Simulation summary

monoclinic Al4NbTi3 in C2/m, #12 was studied in PBEsol, where its electron-phonon resistivity at 300 K equals 25.3 micro-ohm cm.
orthorhombic Mo4TaTi in Cmmm, #65 was studied in PBEsol, where its electron-phonon resistivity at 300 K equals 5.8 micro-ohm cm.
Within r2SCAN, hexagonal MgNi3Si2 in P63/mmc, #194 is found to have an electron-phonon resistivity at 300 K of 10.7 micro-ohm cm.
Within r2SCAN, trigonal Cu2InSb2 in P-3m1, #164 is found to have an electron-phonon resistivity at 300 K of 15.3 micro-ohm cm.
orthorhombic CN3Nb2Ta2 in Amm2, #38 was studied in r2SCAN, where its electron-phonon resistivity at 300 K equals 23.8 micro-ohm cm.
Within r2SCAN, tetragonal Al3Ir2Rh in P4/mmm, #123 (cell parameters taken from RhNi2Al3) is found to have an electron-phonon resistivity at 300 K of 4.2 micro-ohm cm.
hexagonal C2InSeZr4 in P-6m2, #187 was studied in PBEsol, where its electron-phonon resistivity at 300 K equals 17.7 micro-ohm cm.
Within PBEsol, WC-type NNb (shear strain of +1.5% between the [11-20] and [1-100] directions) (remark: doubtful) is found to have an electron-phonon resistivity at 300 K of 30.0 micro-ohm cm. Measurements on unstrained NNb (fcc, Fm-3m) find a resistivity of 78 μΩ cm.
hexagonal Al3LaPd2 in P6/mmm, #191 was studied in PBEsol, where its electron-phonon resistivity at 300 K equals 16.5 micro-ohm cm.
Within r2SCAN, trigonal Ca2NNa5 in P-3m1, #164 is found to have an electron-phonon resistivity at 300 K of 5.2 micro-ohm cm.
Nb2Ti2CN3 in P2/m (on the lattice of Nb2Mo2CN3) was studied in PBEsol, where its electron-phonon resistivity at 300 K equals 40.4 micro-ohm cm.
Within r2SCAN, tetragonal AsHgPd5 in P4/mmm, #123 is found to have an electron-phonon resistivity at 300 K of 9.3 micro-ohm cm.